formula; space group; system; theory; result
tetragonal NaInTe2; P-4m2, no. 115; -; DFT (PBEsol); lowest optical phonon at the zone centre (negative if imaginary) 30.28 cm⁻¹
InN; -; [1-100], [0001] shear strain component = +3%; rev-vdW-DF2; lowest optical phonon at the zone centre (negative if imaginary) 79.11 cm⁻¹
cubic UTi2; Fd-3m, no. 227; -; DFT-LDA; lowest optical phonon at the zone centre (negative if imaginary) 74.40 cm⁻¹
wurtzite GaP; -; -; DFT (PBEsol); lowest optical phonon at the zone centre (negative if imaginary) 74.39 cm⁻¹
rhombohedral Na4ZnAs2; R-3m, no. 166; -2.4% (0001) biaxial strain; DFT (PBEsol); lowest optical phonon at the zone centre (negative if imaginary) 39.31 cm⁻¹
hexagonal MgHf4InC2; P-6m2, no. 187; -; PET-OMat-S (machine-learned potential); lowest optical phonon at the zone centre (negative if imaginary) 34.94 cm⁻¹
half-Heusler ZrNiGe; F-43m; +3% biaxial strain in the (001) plane; DFT (PBEsol); "lowest optical phonon at the zone centre (negative if imaginary) 189.4 cm⁻¹; mean lattice thermal conductivity at 300 K 15.43 W/(m K); lattice thermal conductivity across the c axis at 300 K 14.59 W/(m K); lattice thermal conductivity along the c axis at 300 K 17.12 W/(m K); mean lattice thermal conductivity at 300 K with a single isotope of each element 17.74 W/(m K)"
tetragonal GdTeSe2O; P4/nmm, no. 129; -; SevenNet-l3i5 (machine-learned potential); lowest optical phonon at the zone centre (negative if imaginary) 28.82 cm⁻¹
rhombohedral SbGaF6; R-3, no. 148; -; DFT (r2SCAN); lowest optical phonon at the zone centre (negative if imaginary) 116.6 cm⁻¹
rhombohedral SrCa3Mg6Ga2; R3m, no. 160; -; DFT (PBEsol); lowest optical phonon at the zone centre (negative if imaginary) 63.15 cm⁻¹
ceria (CeO2); -; +2% (001) biaxial strain; DFT (PBEsol); lowest optical phonon at the zone centre (negative if imaginary) 255.3 cm⁻¹
orthorhombic TaMo3; Immm, no. 71; -; hybrid DFT (HSE06); lowest optical phonon at the zone centre (negative if imaginary) 168.9 cm⁻¹
monoclinic Y4HfZrZn6; C2/m, no. 12; -; SevenNet-l3i5 (machine-learned potential); lowest optical phonon at the zone centre (negative if imaginary) 63.90 cm⁻¹
SrRuHgH6; R3m; -; PET-OMat-S+D3(BJ) (machine-learned potential); lowest optical phonon at the zone centre (negative if imaginary) 67.45 cm⁻¹
trigonal Cd4Hg2S5Se; P3m1, no. 156; -; Stillinger-Weber (force field); lowest optical phonon at the zone centre (negative if imaginary) 33.49 cm⁻¹
orthorhombic Hf3BN2; Immm, no. 71; -; DFT (r2SCAN); lowest optical phonon at the zone centre (negative if imaginary) 122.1 cm⁻¹